Simulation summary

* CuAl3As2Se2 (space group P-4m2): r²SCAN + spin-orbit coupling (remark: The undoped crystal's own electrons and holes change the coefficient by 10 μV/K or more up to 10¹⁸ per cm³ at 900 K, and the second set's often at heavier doping and lower temperature too. Those values hang on the gap, and on giving electrons and holes the same relaxation time. r2SCAN usually makes a gap too narrow. HSE06 gives these bands a gap of 1.97 eV) intrinsic Seebeck coefficient at 900 K -489 μV/K
* MnPdP (space group P4/nmm): DFT-PBEsol density of electronic states g(E) within roughly 0.4 eV on either side of the Fermi level 0.525 states/eV per atom, near-EF spin polarization -37.28 %, highest spin magnetic moment among all atomic sites 1.762 μB
* Ca2CrN3 (space group C2/c): DFT (r2SCAN) C46 -7.1 GPa
* Sr3Pd3Ag (space group Cmcm): DFT (r2SCAN) Pd 4d orbital occupancy per atom 9.7, occupied Pd 4d band center relative to the Fermi level -2.61 eV, Ag 4d orbital occupancy per atom 9.9, occupied Ag 4d band center relative to the Fermi level -4.77 eV
* Ba3GeAlSn2 (space group Imm2, no. 44), -3% strain applied along the [100] axis: DFT (r2SCAN) maximum first-shell bond length around aluminum 2.688 angstrom, mean ε_trans 0.649 %
* Y6AlSnC2 (space group Fm-3m, no. 225): hybrid DFT (HSE06) V/N 23.2 Å³/atom
* K2TcBrCl5 (space group I4mm): r²SCAN+rVV10 net spin moment 0.00 μ_B/atom
* CaIn2F8 (space group C2/m, no. 12), In self-interstitial, under the most favorable growth conditions for the defect: r²SCAN with HSE06 band edges (remark: further charges may be stable) formation energy for EF in the middle of the band gap -2.98 eV
* Pm2TbIn3Se6 (space group C2/m): r²SCAN+rVV10 (remark: 4f levels left out) theoretical direct band gap 1.43 eV
* FeIr4CuGa2 (space group P4/mmm, no. 123): DFT (r2SCAN) Ga 4s orbital occupancy per atom 1.2, occupied Ga 4s band center relative to the Fermi level -7.96 eV, Ga 4p orbital occupancy per atom 2.4, occupied Ga 4p band center relative to the Fermi level -4.69 eV
* YScZn2 (space group P4/mmm, no. 123): PET-MAD-S 1.6 (machine-learned potential) V/N 20.6 Å³/atom
* Ta2O5 (space group Cmmm, no. 65), (100) plane strained biaxially by +3.6%, remaining dimensions unchanged: HSE06+BSE ground-state direct-exciton binding energy 0.486 eV, EX (lowest bright state) 3.589 eV, index of refraction at 589 nm (excitons included) 2.411 [measured: unstrained Ta2O5 (phase not stated): refractive index 2.27 (at 488 nm)]
* Rb2CrTiS4 (space group Fddd, no. 70): r²SCAN+rVV10 shifted to the HSE06 gap theoretical E_onset − Eg 0.15 eV, E_onset (direct absorption, α = 10/μm) 3.30 eV, direct contribution to the absorption coefficient at 589 nm 7.1 per μm, ideal solar conversion efficiency of a 0.5 micron thick PV cell without phonon-assisted absorption 24.3 %
* Pu(SO4)2 (space group R3, no. 146): r²SCAN+U ⟨q_Bader⟩(Pu) 2.69 e, ⟨q_Bader⟩(S) 4.07 e, ⟨q_Bader⟩(O) -1.35 e
* Zr5VAu2 (space group P-4m2, no. 115): DFT (r2SCAN) formation enthalpy -0.33 eV per atom
* YScMg2 (space group P4/mmm): DFT (r2SCAN) mean local plus induced spin moment per Sc atom 0.24 μB
* ZrTiN2 (space group C2/m, no. 12): SCAN+rVV10 V/N 10.8 Å³/atom
* Sc4Pd2ZnIn (space group R-3m, no. 166): DFT (r2SCAN) magnitude of CQ(Zn) 2.65 MHz, frequency of the uppermost Zn NQR line 0.795 MHz, In-site Vzz -1.04 ×10²¹ V/m², indium electric field gradient (EFG) asymmetry parameter 0.00, magnitude of CQ(In) 19.4 MHz, frequency of the uppermost In NQR line 3.23 MHz
* PbAlO(BO3) (space group Pnma): DFT-PBE B0 71 GPa
* EuAgMo2O8 (space group I-4, no. 82): DFT (r2SCAN) spontaneous magnetization 0.44 T
* wurtzite BP, electrons: r²SCAN + spin-orbit coupling Seebeck coefficient S at T = 600 K and doping concentration 1e+18 cm⁻³ -550 μV/K, Seebeck coefficient S at T = 600 K and doping concentration 1e+19 cm⁻³ -356 μV/K, Seebeck coefficient S at T = 600 K and doping concentration 1e+20 cm⁻³ -194 μV/K, Seebeck coefficient S at T = 600 K and doping concentration 1e+21 cm⁻³ -86 μV/K
* La2RhPt3P4 (space group P-4m2, no. 115): DFT (r2SCAN) bandgap calculated with spin–orbit coupling (SOC) 0.00 eV
* Cu2CdSiTe2Se2 (space group Fmm2, no. 42), at T = 600 K: r²SCAN+rVV10 κL 1.5 W/mK, kL (no isotope scattering) 1.5 W/mK, lattice thermal conductivity of a polycrystal with 100 nm grains 0.99 W/mK, phonon thermal diffusivity Dph 0.90 mm²/s, constant-volume heat capacity 1.65 MJ/(m³ K), heat-capacity-weighted relative anharmonic linewidth (% of phonon frequency) 7.0
* D019 Ti3In: DFT (r2SCAN) volume-normalised absorption cross-section of a small spherical particle in water over 400–700 nm 15 μm²/μm³, volume-normalised absorption cross-section of a small spherical particle in water over 700–1350 nm 5.7 μm²/μm³